compound, symmetry, case, theory, remark, result
tetragonal Fr2PuO5, "P4/mmm, no. 123", -, r²SCAN+rVV10, -, E_f -2.08 eV per atom
monoclinic Rb3IrF6, "C2/m, no. 12", -, r2SCAN, -, energy above hull (E_hull) 10 meV/atom; cohesion energy 3.96 eV per atom; mass density 4.95 g/cm3; energy of formation including the spin-orbit interaction -2.506 eV per atom
tetragonal CuIn3As2S2, "P-4m2, no. 115", -, r²SCAN+SOC, -, E_f -0.50 eV per atom
rhombohedral Hg2Zn3S4Se, "R3m, no. 160", -, PET-OMAD-S (machine-learned potential), -, "single-crystal elastic constant C44 20.12 GPa; νH 0.340; longitudinal wave velocity of the polycrystalline aggregate 3.977 km/s; speed of sound (shear waves, polycrystal) 1.957 km/s; ΘD (elastic) 232.9 K"
tetragonal NbO2(100) on top of hexagonal AgCoO2(10-12), -, -, r²SCAN+rVV10 with HSE06 band edges, -, valence band offset ΔEv (positive if lower in the substrate) 0.550 eV; conduction band offset ΔEc (positive if lower in the substrate) -0.728 eV
amorphous 21.2Al2O3–42.4HfO2–36.4ZrO2 (mol%), -, -, r²SCAN+rVV10, a learned potential made the glass, Cahill-Pohl lower limit to the thermal conductivity at 300 K 1.1 W m-1 K-1; Cahill-Pohl lower limit to the thermal conductivity at high T 1.2 W m-1 K-1; longitudinal sound velocity vl 5.59 km/s; transverse acoustic velocity 3.00 km/s
hexagonal MnPdGe, "P-62m, no. 189", "neutral vacancy on the Mn sublattice, Mn-rich conditions", r2SCAN, -, defect formation energy without geometry optimisation 1.28 eV; ΔM_tot -2.7 μ_B
BaCdPt, P4/nmm, -, PBEsol, -, isotropic shear modulus μ (Hill approximation) 18.70 GPa; E_Hill 49.90 GPa; single-crystal elastic constant C11 73.64 GPa; single-crystal elastic constant C12 30.94 GPa; single-crystal elastic constant C13 43.61 GPa; single-crystal elastic constant C33 69.56 GPa
tetragonal LaScAs, "P4/nmm, no. 129", -, PBEsol, -, K0 71 GPa
TaAlF6, Fm-3m, -, r²SCANh, -, calculated energy band gap 4.16 eV
BiCuZrS4, Imma, -, r2SCAN, -, G-modulus 32.5 GPa; elastic modulus (E) 84.4 GPa; Poisson's ratio 0.30; mass density 5.23 g/cm3; bulk modulus 70.3 GPa; universal anisotropy index (5G_V/GR + KV/KR − 6) 0.21
tetragonal ZrSnO4, "I41/a, no. 88", -, r2SCAN, -, calculated minimum direct band gap with spin-orbit coupling 3.95 eV
hexagonal LiNi6Si4, "P-6m2, no. 187", -, r2SCAN, -, ρ(300 K) 26.1 μΩ·cm
PdBr3, C2/c, -, r²SCAN+rVV10, -, E_f -0.35 eV per atom
amorphous 28.1Al2O3–15.8B2O3–28.8CaO–27.3SiO2 (mol%), -, -, r²SCAN+rVV10, a learned potential made the glass, mean Born effective charge (BEC) on aluminum atoms 2.71 e; mean Born effective charge (BEC) on boron atoms 2.12 e; mean Born effective charge (BEC) on calcium atoms 2.37 e; mean Born effective charge (BEC) on oxygen atoms -1.72 e; mean Born effective charge (BEC) on silicon atoms 3.07 e
Li3Cr2(CO3)2(PO4)2, P1, -, r²SCAN+U, -, energy above hull (E_hull) 60 meV/atom; mass density 2.84 g/cm3
orthorhombic SrPd2Al, "Pmmn, no. 59", -, LDA, doubtful: it includes the strain energy of another functional's geometry, E_f -0.74 eV per atom
rhombohedral La3YO6, "R-3, no. 148", "F on the O site, 18f (0.03, 0.21, 0.41)", r²SCAN with HSE06 band edges, -, emission linewidth at 300 K for hole capture by the 0 charge state 0.63 eV
WTe2/Mo0.75W0.25Se2 heterobilayer, -, -, r²SCAN+rVV10, -, binding energy Eb 17.33 meV/Å^2; interlayer distance d 3.726 angstrom; interface dipole potential step -0.052 eV
tetragonal ZrRh4Zn2Si, "P4/mmm, no. 123", -, r2SCAN, -, occupation n_3p per Si atom 2.9; occupied Si 3p band center relative to the Fermi level -4.80 eV
trigonal BiInNbTe5, "P3, no. 143", -, r²SCAN+rVV10, -, E_f -0.37 eV per atom
monoclinic Rb2AgYF6, "P21/c, no. 14", -, HSE06, -, calculated minimum direct band gap 5.25 eV; bandgap calculated with spin–orbit coupling (SOC) 5.00 eV
GeSe1.5S0.5, "Fdd2, no. 43", random substitutional alloy, HSE06, -, "conduction band edge near k = (0, 0, 0.29) relative to the VBM 2.67 eV; energy gap to the conduction band edge at the zone-boundary point k = (0, 1, 0) 2.77 eV"
cubic ZrCoCuIn, "F-43m, no. 216", -, r2SCAN, -, magnetic moment per atom 0.00 Bohr magnetons per atom